ZnGaAlO4 (Imma) / r²SCAN / bulk modulus 204 GPa
scandium cobalt phosphide (ScCo5P3) (Pnma) / r²SCAN / relative change in magnetic moment per unit volumetric strain, (dM/M)/(dV/V) 1.86 / K 214 GPa
L11 NiCu / r²SCAN / average interband ε₂ between 800 and 2500 nm 40
Sc4NiZn3 (P4/mmm) / r²SCAN / unscreened Drude plasma energy 4.59 eV / lowest principal unscreened plasma frequency 4.27 eV / energy of the lowest plasmon mode 13.34 eV / solar absorptance at zero transmittance 47 % / T_vis of a 10 nm film 35 % / bandwidth of hyperbolic dispersion 0.00 eV
vanadium gallium carbide (V3GaC2) (P63/mmc) / r²SCAN / L* 75 / redness (a*) 1 / CIELAB b* (+ yellow, − blue) 0.00 / CIE 1976 a,b chroma 1
sodium nickel oxide (Na5Ni6O12) (P1) / r²SCAN+U shifted to the HSE06 gap / calculated E_onset − E_g 0.19 eV / direct absorption onset at α = 10 μm⁻¹ 3.44 eV / direct absorption coefficient at 589 nm 0.93 per μm / ideal solar cell efficiency η (thickness L = 0.5 μm, direct absorption) 18.6 %
In4GaP4Bi (Imm2) / r²SCAN / lowest zone-centre optic mode frequency (negative when imaginary) 22.58 1/cm
La3Pt4Ga2 (C2/m) / r²SCAN / ρλ along the worst axis 29.6 ×10⁻¹⁶ Ω m²
La3SbS6 (Cmc21), hydrogen in an interstitial position (H_i), in the growth that favours it most / r²SCAN+rVV10 with HSE06 band edges (remark: further charges may be stable) / formation energy at the VBM for charge state +1 0.36 eV / formation energy at the VBM for charge state -1 1.81 eV
wurtzite aluminium nitride (P63mc), boron–hydrogen defect pair (B_Al–H_i) / r²SCAN / binding energy of the complex (> 0 is attractive) for B_Al⁰ + H_i⁺ → (B_Al-H_i)⁺ 1.56 eV / binding energy of the complex (> 0 is attractive) for B_Al⁰ + H_i⁻ → (B_Al-H_i)⁻ 0.13 eV
zirconium triselenide (P21/m), (1 0 -3) surface / r²SCAN+rVV10 / surface energy per unit area 0.33 J m-2
hafnium rhodium selenide (Hf6RhSe2) (P-62m) / r²SCAN / unscreened plasma frequency 3.57 eV / rms band velocity at the Fermi level 4.38 ×10⁵ m/s / ρ_0 × λ 17.3 ×10⁻¹⁶ Ω m² / lowest Drude plasma frequency 1.71 eV / maximum plasma energy ħω_p 5.70 eV / resistivity–mean free path product along the best axis 6.85 ×10⁻¹⁶ Ω m²